DFT results

We ran r2SCAN on Co7Nb6 μ phase and found that its current spin polarization along the optimal direction is 0.00 %, its max. AM spin splitting is 0.00 eV and its mean altermagnetic spin-splitting energy ⟨ΔE⟩ is 0.000 eV.